Calculated properties

Crystal  Symmetry  Functional  Result
Mn3CuLa4O12  P-1, triclinic  r²SCAN+U  resistivity–mean free path product along the worst axis 344 ×10⁻¹⁶ Ω m²; current spin polarisation P 100 %
ordered Ag7In0.5Ga0.5  Amm2, orthorhombic  r2SCAN  resistivity–mean free path product along the worst axis 13.1 ×10⁻¹⁶ Ω m²
Y2ZnIn  P4/mmm  r2SCAN  resistivity–mean free path product along the worst axis 20.8 ×10⁻¹⁶ Ω m²
NbTa2Ti5  Fmm2, orthorhombic  r2SCAN  resistivity–mean free path product along the worst axis 10.0 ×10⁻¹⁶ Ω m²
Cu3PdSr2As4  P-4m2, tetragonal  r2SCAN  resistivity–mean free path product along the worst axis 30.4 ×10⁻¹⁶ Ω m²
RhCe2N3  Immm, orthorhombic  r2SCAN  resistivity–mean free path product along the worst axis 463 ×10⁻¹⁶ Ω m²
In5Te3  Cmcm  r²SCAN+rVV10  resistivity–mean free path product along the worst axis 54.6 ×10⁻¹⁶ Ω m²
Zr2NbAl  P4/mmm  r2SCAN  resistivity–mean free path product along the worst axis 22.1 ×10⁻¹⁶ Ω m²
Zr2CaN3  Immm, orthorhombic  r2SCAN  resistivity–mean free path product along the worst axis 30.7 ×10⁻¹⁶ Ω m²
Sn2LaLi  Cmcm, orthorhombic  r2SCAN  resistivity–mean free path product along the worst axis 75.8 ×10⁻¹⁶ Ω m²
Au2SrBaP2  P-3m1, trigonal  r2SCAN  resistivity–mean free path product along the worst axis 735 ×10⁻¹⁶ Ω m²
MnTi4Hf  C2/m, monoclinic  r2SCAN  resistivity–mean free path product along the worst axis 23.5 ×10⁻¹⁶ Ω m²
MgPt4Ge2  P42/mnm  r2SCAN  resistivity–mean free path product along the worst axis 14.0 ×10⁻¹⁶ Ω m²
Al2Mg9Ba  I4_1/amd, tetragonal  r2SCAN  resistivity–mean free path product along the worst axis 30.9 ×10⁻¹⁶ Ω m²
YCoRh2B  P4/mmm  r2SCAN  resistivity–mean free path product along the worst axis 32.3 ×10⁻¹⁶ Ω m²; current spin polarisation P -48 %
Sc3NiPt2Sn3  P-62m  r2SCAN  resistivity–mean free path product along the worst axis 130 ×10⁻¹⁶ Ω m²
Ni2VP2  P-3m1, trigonal  r2SCAN  resistivity–mean free path product along the worst axis 13.6 ×10⁻¹⁶ Ω m²
Ga3BaGe  I4mm, tetragonal  r2SCAN  resistivity–mean free path product along the worst axis 102 ×10⁻¹⁶ Ω m²
Ni2Si  Pmmn, orthorhombic  r2SCAN  resistivity–mean free path product along the worst axis 29.6 ×10⁻¹⁶ Ω m²
AuPd4Mn5  P4/mmm, tetragonal  r2SCAN  resistivity–mean free path product along the worst axis 102 ×10⁻¹⁶ Ω m²
YPt8Ag3  R3m  r2SCAN  resistivity–mean free path product along the worst axis 14.3 ×10⁻¹⁶ Ω m²
InNb2Ti2  C2/m, monoclinic  r2SCAN  resistivity–mean free path product along the worst axis 27.0 ×10⁻¹⁶ Ω m²; current spin polarisation P 32 %
AgPd2Mg  P4/mmm, tetragonal  r2SCAN  resistivity–mean free path product along the worst axis 13.8 ×10⁻¹⁶ Ω m²
Al3ZnSr  Cmcm, orthorhombic  r2SCAN  resistivity–mean free path product along the worst axis 48.8 ×10⁻¹⁶ Ω m²
AuGe  Fddd, orthorhombic  r2SCAN  resistivity–mean free path product along the worst axis 9.78 ×10⁻¹⁶ Ω m²
Pt2Rh7  P-31m, trigonal  r2SCAN  resistivity–mean free path product along the worst axis 4.43 ×10⁻¹⁶ Ω m²
Al3Ni12Co  P4/mmm, tetragonal  r2SCAN  resistivity–mean free path product along the worst axis 20.2 ×10⁻¹⁶ Ω m²; current spin polarisation P 34 %
InMgCa  Pnma, orthorhombic  r2SCAN  resistivity–mean free path product along the worst axis 26.6 ×10⁻¹⁶ Ω m²
Ba2MnGaSe5  Cmc21  r²SCAN+rVV10  resistivity–mean free path product along the worst axis 349 ×10⁻¹⁶ Ω m²; current spin polarisation P 100 %
NdYbS3  Cmcm  r2SCAN  resistivity–mean free path product along the worst axis 937 ×10⁻¹⁶ Ω m²
SnCuMg3  Pmma, orthorhombic  r2SCAN  resistivity–mean free path product along the worst axis 16.1 ×10⁻¹⁶ Ω m²
Al3Cu2Ni3  P-1, triclinic  r2SCAN  resistivity–mean free path product along the worst axis 14.8 ×10⁻¹⁶ Ω m²